Computed values

PbZnSeTe (R3m) | MACE-MPA-0 (machine-learned potential) | cell volume V (hexagonal axes): 368.6 Å³ | number of formula units Z: 3
Fe3Co4Sn2 (P-3m1) | HSE06 | unit cell volume (Z = 1): 122.7 Å³
Ni3CuSn3 (Cm) | r2SCAN | volume of the unit cell (14 atoms): 228.3 Å³
Mg2STe (R3m) | PET-MAD-S 1.6 (machine-learned potential) | cell volume (hexagonal axes): 666.5 Å³ | number of formula units Z: 6 | volume per atom: 27.77 Å³
BaPtIn2 (Cmcm) | PBEsol | unit cell volume (16 atoms): 412.6 Å³
Cs4NiOF4 (I4/mmm) | r2SCAN+U | cell volume: 921.2 Å³ | number of atoms in the cell: 40
ZnHg3S2Se2 (Fmm2) | r2SCAN | volume of the unit cell: 831.0 Å³ | number of atoms in the cell: 32
ZnCN2 (R-3m) | PBEsol | conventional cell volume (hexagonal axes, 12 atoms): 126.1 Å³ | volume per atom: 10.51 Å³
Mo4SnGeC2 (P-6m2) | r2SCAN | unit-cell volume: 112.2 Å³ | number of formula units Z: 1
Cd2Hg4Se3Te3 (P3m1) | LDA | cell volume: 368.7 Å³ | number of atoms in the cell: 12
beta1-Ni3Si | MS2 | volume of the unit cell (Z = 1): 41.06 Å³
AcCI (C2/m) | r2SCAN+rVV10 | unit-cell volume: 370.6 Å³ | number of formula units Z: 4 | volume per atom: 30.88 Å³